DFT results

When rhombohedral chromic bromide (CrBr3) in R-3, no. 148 (at 300 K) is calculated with r2SCAN+U+rVV10, the median mean free path of heat-carrying phonons is 26 nm, the median v_g of heat-carrying phonons is 1.8 km/s and the τ_median of heat-conducting phonons is 13 ps. We ran r2SCAN+U on tetragonal ZnMnO2 in I-42d, no. 122 (at 300 K) and found that its median mean free path of heat-carrying phonons is 97 nm, its median v_g of heat-carrying phonons is 2.9 km/s and its τ_median of heat-conducting phonons is 31 ps. We ran r2SCAN on Sc4N2Se3 in C2/m (at 600 K) and found that its median mean free path of heat-carrying phonons is 6.1 nm, its median v_g of heat-carrying phonons is 2.7 km/s and its τ_median of heat-conducting phonons is 2.6 ps. We ran r2SCAN+U on triclinic Cr2MoSiO6 in P1, no. 1 (at 300 K) and found that its median mean free path of heat-carrying phonons is 54 nm, its median v_g of heat-carrying phonons is 4.3 km/s and its τ_median of heat-conducting phonons is 10 ps.